{"formula": "ScAuC", "sg": "P63mc", "xc": "revPBE", "unit cell volume [Å³]": 94.36, "number of formula units Z": 2, "volume per atom [Å³]": 15.73}
{"formula": "AlSbSe₂Zn₂", "sg": "Imm2", "xc": "HSE06", "unit cell volume (12 atoms) [Å³]": 302.4}
{"formula": "RbCrS2O8", "sg": "P-3", "xc": "PBEsol", "unit cell volume [Å³]": 166.3, "number of atoms in the cell": 12}
{"formula": "tetragonal O₃W", "sg": "P4/nmm", "xc": "r2SCAN", "unit cell volume [Å³]": 111.5, "number of atoms in the cell": 8}
{"formula": "AlB₃C₃", "sg": "P6₃22", "xc": "r2SCAN", "unit cell volume (Z = 2) [Å³]": 123.5}
{"formula": "AgCu₂In₂NiZr₂", "sg": "P4̄m2", "xc": "r2SCAN", "unit cell volume (Z = 1) [Å³]": 134.6}
{"formula": "Li2CuAl", "sg": "P4/nmm", "xc": "r2SCAN+rVV10", "unit cell volume (Z = 2) [Å³]": 114.8, "volume per atom [Å³]": 14.35}
{"formula": "AgCs₂I₆In", "sg": "Fm3̄m", "xc": "PBE+D3(BJ)", "unit cell volume [Å³]": 1676, "number of formula units Z": 4, "volume per atom [Å³]": 41.90}
{"formula": "Co₇W", "sg": "Fm3̄m", "xc": "r2SCAN", "unit cell volume [Å³]": 356.4, "number of formula units Z": 4}
{"formula": "BS₃Y", "sg": "P2₁", "xc": "r2SCANh", "unit cell volume [Å³]": 190.0, "number of atoms in the cell": 10}
{"formula": "Ga₂Na₂OSe₃", "sg": "C2", "xc": "MACE-MPA-0+D3(BJ) (machine-learned potential)", "unit cell volume [Å³]": 347.7, "number of formula units Z": 2, "volume per atom [Å³]": 21.73}
{"formula": "O₃Sc₂", "sg": "C2/m", "xc": "PBEsol", "unit cell volume (Z = 4) [Å³]": 237.1}
{"formula": "CaPb₅Sn₂", "sg": "I4/mmm", "xc": "PBE", "unit cell volume [Å³]": 487.8, "number of formula units Z": 2}
{"formula": "Al₂F₉In₃", "sg": "R3̄c", "xc": "r2SCAN", "unit cell volume (hexagonal axes, Z = 6) [Å³]": 1333, "volume per atom [Å³]": 15.87}
{"formula": "GaIn₂Sb₃", "sg": "I4̄m2", "xc": "LDA", "unit cell volume (12 atoms) [Å³]": 380.2, "volume per atom [Å³]": 31.68}
{"formula": "C₂La₂Pb₃SiW₄", "sg": "I4mm", "xc": "r2SCAN", "unit cell volume [Å³]": 471.7, "number of formula units Z": 2}